At the r2SCAN meta-GGA level, LaCu₂F₆ (C2/m, No. 12) shows an E_above_hull of 134 meV per atom, a cohesive energy of 4.67 eV atom⁻¹, a density of states at the Fermi energy of 0.30 per eV per atom, a γ_bare of 6.30 mJ/(mol K²) and a density ρ of 4.75 g cm⁻³.

At the r2SCAN meta-GGA level, Sc₂NiRh (Fm3̄m, No. 225) shows an E_above_hull of 20 meV per atom, a cohesive energy of 5.29 eV atom⁻¹, a density of states at the Fermi energy of 0.61 per eV per atom, a γ_bare of 5.76 mJ/(mol K²) and a density ρ of 6.47 g cm⁻³.

According to r2SCAN meta-GGA, Ti₂CuSi₄ (Cmcm, No. 63) has an E_above_hull of 0.0 meV per atom, a cohesive energy of 5.05 eV atom⁻¹, a density of states at the Fermi energy of 0.31 per eV per atom, a γ_bare of 5.11 mJ/(mol K²) and a density ρ of 4.65 g cm⁻³.

At the r2SCAN meta-GGA level, TaMo7 (Cmmm) shows an E_above_hull of 7 meV per atom, a cohesive energy of 5.99 eV atom⁻¹, a density of states at the Fermi energy of 0.48 per eV per atom, a γ_bare of 9.04 mJ/(mol K²), a density ρ of 11.14 g cm⁻³ and a formation energy with SOC of -0.067 eV atom⁻¹.

According to r2SCAN meta-GGA, LaEuPt₂ (Amm2, No. 38) has an E_above_hull of 0.0 meV per atom, a cohesive energy of 5.54 eV atom⁻¹, a density of states at the Fermi energy of 0.72 per eV per atom, a γ_bare of 6.76 mJ/(mol K²), a density ρ of 11.42 g cm⁻³ and a formation energy with SOC of -1.128 eV atom⁻¹.

At the r2SCAN meta-GGA level, Ca₂Cu₆Sb₅ (I4/mmm, No. 139) shows an E_above_hull of 105 meV per atom, a cohesive energy of 3.36 eV atom⁻¹, a density of states at the Fermi energy of 0.21 per eV per atom, a γ_bare of 6.5 mJ/(mol K²), a density ρ of 6.51 g cm⁻³ and a formation energy with SOC of -0.259 eV atom⁻¹.

According to r2SCAN+U+rVV10, NaFe2I8 (C2/m) has an E_above_hull of 125 meV per atom, a density of states at the Fermi energy of 0.32 per eV per atom, a γ_bare of 8.4 mJ/(mol K²), a density ρ of 4.41 g cm⁻³ and a formation energy with SOC of -0.377 eV atom⁻¹.

According to r2SCAN meta-GGA, RbAgF3 (I4/mcm) has an E_above_hull of 0.0 meV per atom, a cohesive energy of 3.32 eV atom⁻¹, a density of states at the Fermi energy of 0.22 per eV per atom, a γ_bare of 2.65 mJ/(mol K²) and a density ρ of 5.03 g cm⁻³.